DFT results

Within r²SCAN+U, NiAl2O4 (Cm) is found to have a switching energy barrier ΔE (upper limit) of 70.3 meV per atom.